Simulation summary

r2SCAN meta-GGA predicts that Ca₅Al₂ [Ibam] has a σ_abs/V for a small spherical nanoparticle in water at λ = 400–700 nm of 29 μm²/μm³ and a σ_abs/V for a small spherical nanoparticle in water at λ = 700–1350 nm of 5.6 μm²/μm³.
r²SCAN+rVV10 predicts that NbTe2 [R3m] has a σ_abs/V for a small spherical nanoparticle in water at λ = 400–700 nm of 7.2 μm²/μm³ and a σ_abs/V for a small spherical nanoparticle in water at λ = 700–1350 nm of 3.4 μm²/μm³.
r2SCAN meta-GGA gives NbMo7 [P4/mmm] a σ_abs/V for a small spherical nanoparticle in water at λ = 400–700 nm of 9.5 μm²/μm³ and a σ_abs/V for a small spherical nanoparticle in water at λ = 700–1350 nm of 4.0 μm²/μm³.
r2SCAN meta-GGA gives TiIrZn2 [Pmmn] a σ_abs/V for a small spherical nanoparticle in water at λ = 400–700 nm of 12 μm²/μm³ and a σ_abs/V for a small spherical nanoparticle in water at λ = 700–1350 nm of 3.4 μm²/μm³.